Within DFT (r2SCAN), Ca6Pt5 (No. 71) is found to have a colour CIELAB (L*) of 84, a colour CIELAB (a*) of -1, a colour CIELAB (b*) of 10 and a colour CIELAB (C*) of 10. Within r2SCAN+rVV10, La2AuSb4 (No. 115) is found to have a colour CIELAB (L*) of 70, a colour CIELAB (a*) of -1, a colour CIELAB (b*) of -1 and a colour CIELAB (C*) of 1. Within DFT (r2SCAN), Ti4Sb3 (No. 220) is found to have a colour CIELAB (L*) of 71, a colour CIELAB (a*) of 6, a colour CIELAB (b*) of 0.00 and a colour CIELAB (C*) of 6. La5Ni2Al3 (No. 63) was studied in DFT (r2SCAN), where its colour CIELAB (L*) equals 81, its colour CIELAB (a*) equals -4, its colour CIELAB (b*) equals 3 and its colour CIELAB (C*) equals 5. Sr2NiGa3Ge4 (P-4m2) was studied in DFT (r2SCAN), where its colour CIELAB (L*) equals 77, its colour CIELAB (a*) equals 4, its colour CIELAB (b*) equals 4 and its colour CIELAB (C*) equals 6. Within DFT (r2SCAN), YCo2Si4 (No. 62) is found to have a colour CIELAB (L*) of 76, a colour CIELAB (a*) of -2, a colour CIELAB (b*) of 0.00 and a colour CIELAB (C*) of 2. Within DFT (r2SCAN), Mg6CuAu5 (Cmmm) is found to have a colour CIELAB (L*) of 95, a colour CIELAB (a*) of -1, a colour CIELAB (b*) of 0.00 and a colour CIELAB (C*) of 1. BaSr4Mg (No. 123) was studied in DFT (r2SCAN), where its colour CIELAB (L*) equals 81, its colour CIELAB (a*) equals 3, its colour CIELAB (b*) equals 10 and its colour CIELAB (C*) equals 10. NiRh2Te2 (Ibam) was studied in DFT (r2SCAN), where its colour CIELAB (L*) equals 80, its colour CIELAB (a*) equals 0.00, its colour CIELAB (b*) equals 0.00 and its colour CIELAB (C*) equals 0.00. YRh2Zn2 (No. 127) was studied in DFT (r2SCAN), where its colour CIELAB (L*) equals 78, its colour CIELAB (a*) equals 1, its colour CIELAB (b*) equals 0.00 and its colour CIELAB (C*) equals 1. Within DFT (r2SCAN), Mg3Rh5B2 (No. 127) is found to have a colour CIELAB (L*) of 76, a colour CIELAB (a*) of 0.00, a colour CIELAB (b*) of 1 and a colour CIELAB (C*) of 1. Within DFT (r2SCAN), Zr2CBi (No. 194) is found to have a colour CIELAB (L*) of 77, a colour CIELAB (a*) of -4, a colour CIELAB (b*) of 7 and a colour CIELAB (C*) of 8. Y3Co2Ge7 (No. 65) was studied in DFT (r2SCAN), where its colour CIELAB (L*) equals 79, its colour CIELAB (a*) equals -2, its colour CIELAB (b*) equals 1 and its colour CIELAB (C*) equals 2. Within r2SCAN+rVV10, CaHfBi2 (No. 160) is found to have a colour CIELAB (L*) of 68, a colour CIELAB (a*) of -1, a colour CIELAB (b*) of -3 and a colour CIELAB (C*) of 3. LaNb2Os2 (No. 139) was studied in DFT (r2SCAN), where its colour CIELAB (L*) equals 77, its colour CIELAB (a*) equals -3, its colour CIELAB (b*) equals 6 and its colour CIELAB (C*) equals 7. Ca2In4Bi3 (No. 12) was studied in r2SCAN+rVV10, where its colour CIELAB (L*) equals 88, its colour CIELAB (a*) equals 0.00, its colour CIELAB (b*) equals -1 and its colour CIELAB (C*) equals 1. Within DFT (r2SCAN), Y5Ag2Sb (No. 140) is found to have a colour CIELAB (L*) of 74, a colour CIELAB (a*) of 1, a colour CIELAB (b*) of 12 and a colour CIELAB (C*) of 12. Sc6IrAs2 (No. 189) was studied in DFT (r2SCAN), where its colour CIELAB (L*) equals 69, its colour CIELAB (a*) equals 8, its colour CIELAB (b*) equals 9 and its colour CIELAB (C*) equals 12. AgAu2Zn (No. 71) was studied in DFT (r2SCAN), where its colour CIELAB (L*) equals 88, its colour CIELAB (a*) equals 3, its colour CIELAB (b*) equals 12 and its colour CIELAB (C*) equals 12. Mn2Se3 (No. 166) was studied in r2SCAN+rVV10, where its colour CIELAB (L*) equals 67, its colour CIELAB (a*) equals 9, its colour CIELAB (b*) equals 12 and its colour CIELAB (C*) equals 15. Within DFT (r2SCAN), Sr2PtGeN (No. 11) is found to have a colour CIELAB (L*) of 69, a colour CIELAB (a*) of -2, a colour CIELAB (b*) of 15 and a colour CIELAB (C*) of 15. Within DFT (r2SCAN), ZrCu3Si2 (No. 12) is found to have a colour CIELAB (L*) of 76, a colour CIELAB (a*) of -2, a colour CIELAB (b*) of 1 and a colour CIELAB (C*) of 2. MgZrAu6 (No. 12) was studied in DFT (r2SCAN), where its colour CIELAB (L*) equals 81, its colour CIELAB (a*) equals -1, its colour CIELAB (b*) equals 3 and its colour CIELAB (C*) equals 3. TaRuRhIn (No. 216) was studied in DFT (r2SCAN), where its colour CIELAB (L*) equals 76, its colour CIELAB (a*) equals 4, its colour CIELAB (b*) equals -5 and its colour CIELAB (C*) equals 6.